DFT results

Cd6MnO8 (Fm-3m) / HSE06 / highest magnetic moment on any atom 2.74 μ_B / net magnetization 0.00 T / energy of the lowest non-ferromagnetic order relative to the ferromagnetic state -3 meV per magnetic atom
B2 Co9 Ge4 (I-42m) / r2SCAN / highest magnetic moment on any atom 0.94 μ_B / net magnetization 0.50 T / modulus of the electron spin polarization P(E_F) 14 % / energy of the lowest non-ferromagnetic order relative to the ferromagnetic state 20 meV per magnetic atom
Hf5 Hg3 (I4/mcm) / r2SCAN (remark: the magnetic order is undecided) / highest magnetic moment on any atom 0.28 μ_B / net magnetization 0.14 T / modulus of the electron spin polarization P(E_F) 18 % / energy of the lowest non-ferromagnetic order relative to the ferromagnetic state 0.0 meV per magnetic atom
Ge5 Mn3 Zn2 (Cmcm) / r2SCAN / highest magnetic moment on any atom 3.66 μ_B / net magnetization 0.00 T / modulus of the electron spin polarization P(E_F) 0.00 % / energy of the lowest non-ferromagnetic order relative to the ferromagnetic state -52 meV per magnetic atom
Ga1 Mn1 S4 Sc1 (Pnma) / r2SCAN / highest magnetic moment on any atom 4.36 μ_B / net magnetization 0.00 T / energy of the lowest non-ferromagnetic order relative to the ferromagnetic state -37 meV per magnetic atom
PdCrO4 (Cmmm) / r2SCAN / highest magnetic moment on any atom 1.56 μ_B / net magnetization 0.00 T / energy of the lowest non-ferromagnetic order relative to the ferromagnetic state -21 meV per magnetic atom
Fe1 N2 Ti1 (Pmma) / r2SCAN / highest magnetic moment on any atom 3.19 μ_B / net magnetization 0.00 T / modulus of the electron spin polarization P(E_F) 0.00 % / energy of the lowest non-ferromagnetic order relative to the ferromagnetic state -76 meV per magnetic atom
Be35ReO36 (Cm) / r2SCAN (remark: the magnetic order is undecided) / highest magnetic moment on any atom 0.36 μ_B / net magnetization 0.02 T / energy of the lowest non-ferromagnetic order relative to the ferromagnetic state -1 meV per magnetic atom
Co3 Ga2 (R-3m) / PBEsol / highest magnetic moment on any atom 1.27 μ_B / net magnetization 0.66 T / modulus of the electron spin polarization P(E_F) 54 % / energy of the lowest non-ferromagnetic order relative to the ferromagnetic state 38 meV per magnetic atom
Cu3 O6 Ru1 (R-3) / r2SCAN / highest magnetic moment on any atom 1.20 μ_B / net magnetization 0.12 T / modulus of the electron spin polarization P(E_F) 93 % / energy of the lowest non-ferromagnetic order relative to the ferromagnetic state 33 meV per magnetic atom
B2 Co13 Pd4 (Cmmm) / r2SCAN / highest magnetic moment on any atom 2.12 μ_B / net magnetization 1.39 T / modulus of the electron spin polarization P(E_F) 54 % / energy of the lowest non-ferromagnetic order relative to the ferromagnetic state 103 meV per magnetic atom
Co4 Mn1 Si2 V1 (R-3m) / r2SCAN / highest magnetic moment on any atom 3.27 μ_B / net magnetization 1.05 T / modulus of the electron spin polarization P(E_F) 100 % / energy of the lowest non-ferromagnetic order relative to the ferromagnetic state 54 meV per magnetic atom